BaCaZn2 in Amm2 by r2SCAN meta-GGA => unit cell volume 250.6 Å³, number of formula units Z 2, volume per atom 31.32 Å³
C38-type manganese aluminum germanide by PET-OMat-S (machine-learned potential) => unit cell volume 89.16 Å³, number of atoms in the cell 6
Ti3CN2 in I4/mmm by r2SCAN meta-GGA => unit cell volume 116.2 Å³, number of formula units Z 2
IrMn3N in #166 by DFT (PBE) (remark: not the ground state) => unit cell volume (hexagonal axes) 178.2 Å³, number of formula units Z 3, volume per atom 11.88 Å³